{"compound": "TbPt2Cu3", "space_group": "P6/mmm", "method": "r2SCAN, with independent particles", "film's extinction coefficient k at 365 nm": 2.57, "film's refractive index n at 365 nm": 1.80}
{"compound": "FeRh3", "space_group": "P63/mmc", "method": "DFT-r2SCAN", "largest atomic moment [μB]": 3.36, "magnetisation [T]": 0.00, "size of the spin polarisation at Fermi level [%]": 0.00, "lead of parallel spins over the best other order [meV per magnetic atom]": -73}
{"compound": "MgCaBaSbP", "space_group": "Cmc21", "method": "HSE06+SOC", "undoped conductivity over relaxation time (a, 600 K) [×10¹⁸ per Ω m s]": 9.9e-05, "undoped conductivity over relaxation time (a, 900 K) [×10¹⁸ per Ω m s]": 0.0085, "undoped conductivity over relaxation time (b, 600 K) [×10¹⁸ per Ω m s]": 1.5e-05, "undoped conductivity over relaxation time (b, 900 K) [×10¹⁸ per Ω m s]": 0.0012, "undoped conductivity over relaxation time (c, 600 K) [×10¹⁸ per Ω m s]": 3.3e-05, "undoped conductivity over relaxation time (c, 900 K) [×10¹⁸ per Ω m s]": 0.0027}
{"compound": "NiRu2Ir6", "space_group": "C2/m", "method": "DFT-r2SCAN", "reflectance (450 nm) [%]": 74, "reflectance (550 nm) [%]": 75, "reflectance (633 nm) [%]": 77, "reflectance (650 nm) [%]": 77}
{"compound": "Zn3Te2Se", "space_group": "Imm2", "system": "temperature: 300", "method": "DFT-r2SCAN", "lattice thermal conductivity along c at 300 K by the Boltzmann equation in r2SCAN [W/(m K)]": 11.24, "rise in the lattice thermal conductivity in r2SCAN at 300 K with one isotope of each element [%]": 4.0}
{"compound": "TcLiNaO4", "space_group": "Cmcm", "method": "DFT-r2SCAN", "nearest neighbours (Tc–O) [Å]": 1.75, "nearest neighbours (Li–O) [Å]": 1.95, "nearest neighbours (Na–O) [Å]": 2.38}
{"compound": "SnCa3Te4", "space_group": "Cmmm", "method": "r2SCAN+rVV10 shifted to the HSE06 gap", "refractive index at 589 nm (along a)": 3.30, "refractive index at 589 nm (along b)": 3.23, "refractive index at 589 nm (along c)": 3.37}
{"compound": "RbTlPaBr6", "space_group": "P-31c", "method": "r2SCAN+rVV10", "magnetic moment [μB per atom]": 0.1}